First-principles data

crystal & symmetry & method & remark & total magnetic moment per formula unit [μB] \\
\hline
BiSb₃Te₆ & No. 160 & optB86b-vdW & - & 0.00 \\
Sc₆FePb₂ & No. 189 & PBEsol & - & 0.00 \\
Chevrel-phase AgMo₆S₈ & - & r2SCAN+rVV10 & - & 0.00 \\
Ni₃GaSb & No. 187 & r2SCAN & - & 0.00 \\
Cu₂(OH)₃Cl (copper oxychloride) & No. 11 & r2SCAN+U+rVV10 & - & 0.00 \\
MoReSe4 & P-6m2 & rev-vdW-DF2 & - & 0.36 \\
Li₂CaGd₄Mg₄Si₄O₁₆F₈ & No. 98 & HSE06 & the magnetic order is undecided & 0.00 \\
NbMnRuIr & No. 216 & r2SCAN & - & 4.89 \\